First-principles data

MoNbB (Cmcm, No. 63), (150) slab
functional: r²SCAN
specific surface energy: 3.16 J m⁻²

CdLiCsTe2 (I-4m2, No. 119)
functional: HSE06
calculated band gap Eg: 2.38 eV

P21/c ZrO2(110) on P42/mnm GeO2(100)
functional: r²SCAN+rVV10 with HSE06 band edges
VBM of ZrO2 relative to GeO2: 0.78 eV
CBM of ZrO2 relative to GeO2: 2.23 eV

film of Co2FeAl(110) (Fm-3m) on MgAl2O4(110) (Fd-3m)
functional: r²SCAN+rVV10
shortest film–substrate distance: 1.88 Å
interface dipole Δ: 0.256 eV

Bi4Ag2Se7 (P-3m1, No. 164)
functional: r²SCAN+D4
formation energy per atom: -0.33 eV/atom

La2Se3O9 (Pnma, No. 62), at 300 K
functional: r²SCAN
ω at 50% κph accumulation: 38 1/cm
ω at 90% κph accumulation: 182 1/cm

Ga4Au2Na (Pnma, No. 62)
functional: r²SCAN
Re(ε) at 633 nm: -12
imaginary dielectric function ε2(633 nm): 22

Ga3TiZr5 (P63/mcm, No. 193)
functional: r²SCAN
Bader partial charge averaged over Zr sites: 0.86 e
Bader partial charge averaged over Ti sites: 0.52 e
Bader partial charge averaged over Ga sites: -1.61 e

K3Sr2BiO6 (C2/m)
functional: r²SCAN
effective electron mass at 4° to the a direction: 0.55 m0
conduction-band effective mass along b: 0.58 m0
electron effective mass at 4° from the normal to the ab plane: 0.62 m0

TiCa2O4 (Pnma, No. 62)
functional: r²SCAN
percentage change in lattice constant a for a volume change of 1%: 0.48
per cent change in b-axis length for a unit-cell volume change of 1 per cent: 0.34
Δc/c (%) per 1% ΔV/V: 0.18

CaBa3Si2O9 (P-3m1, No. 164)
functional: r²SCAN
mean density of states in a window of roughly ±0.4 eV centred on EF: 0.623 states/eV per atom

SnZnCuTi (Pmmm, No. 47)
functional: r²SCAN
formation energy per atom: -0.20 eV/atom

ZnNiPdCa2 (Imm2, No. 44), +3% biaxial strain in the (001) plane
functional: PBEsol
wavenumber of the lowest-lying optical phonon at the Brillouin zone centre (negative if imaginary): 96.98 1/cm

Ge4Si11C (Cm), neutral Si vacancy (site 2 of 11), 32-atom cell, from the pure elements
functional: LDA
remark: doubtful: it includes the strain energy of another functional's geometry
ΔEf: 2.98 eV

GeH3Cl (Cmc21), at 4 GPa
functional: PET-OMAD-S+D3(BJ) (machine-learned potential)
cell volume per atom: 11.6 Å³ per atom

YLuSb (P4/nmm)
functional: r²SCAN
ρ_calc: 7.844 g/cm^3
mean NN distance: 3.126 Å
length of lattice vector a: 4.419 Å
lattice parameter c: 8.363 Å
average Lu-site bond length (8 nearest neighbors): 3.161 Å

film of NbN(100) (Fm-3m) on LaTaO4(001) (P21/c)
functional: r²SCAN+rVV10
remark: this method failed a lab check: work of separation
work of separation: 1.11 J m⁻²

InCuNiSr (R3m, No. 160)
functional: r²SCAN
remark: metallic, and in good metals electrons carry most of the heat
bulk-to-shear modulus ratio: 2.33
longitudinal speed of sound: 3.88 km s⁻¹
shear sound velocity: 2.03 km s⁻¹
average acoustic velocity: 2.27 km s⁻¹
θD: 240 K
minimum lattice thermal conductivity κ_min: 0.56 W/mK

GaCa3P3 (Cmce, No. 64), at 300 K
functional: r²SCAN
third-order force as a percentage of the second-order force for classical thermal displacements: 19
percent 4-phonon contribution to τ⁻¹ of heat-carrying phonons: 7
percentage contribution of tunneling to thermal conductivity: 13

Al2WV5 (P-4m2, No. 115)
functional: r²SCAN
nearest-neighbour V–V distance: 2.27 Å
shortest V–W bond length: 2.48 Å
shortest V–Al bond length: 2.66 Å

InAuPt2 (P4/mmm, No. 123)
functional: r²SCAN
Re(ε) at 633 nm: -7.7
imaginary dielectric function ε2(633 nm): 25

AlKTe2 (Cccm, No. 66)
functional: r²SCAN+D3(BJ)
remark: doubtful: it includes the strain energy of another functional's geometry
relative energy vs. the C2/c polymorph: 28.88 meV atom⁻¹

Cu2CdSnSeS3 (Cm)
functional: r²SCAN
remark: without LO-TO splitting
highest-frequency Γ mode without LO–TO splitting: 334 1/cm

CuTlF3 (I4/mcm, No. 140)
functional: HSE06
calculated band gap Eg: 3.66 eV